PBE+D2 run on AgCuF4 [P21/c], 2D form, 2 layers finished: surface ionization energy = 6.91 eV
r2SCAN run on B2 YZn [Pm-3m] finished: density = 5.65 g/cm³, cohesive energy = 3.18 eV/atom, states at Fermi level = 0.95 per eV per atom
HSE06 run on CsRbSc2Cl6 [P63/mmc] finished: theoretical band gap = 0.95 eV
r²SCAN+rVV10 run on CaY2Te4 [P2/m] finished: hole mass in the heaviest direction = 0.93 mₑ, holes' distance to the next band at their edge = 0.01 eV, electrons' least distance to the next band, among the states near their edge = 1.21 eV, holes' least distance to the next band, among the states near their edge = 0.00 eV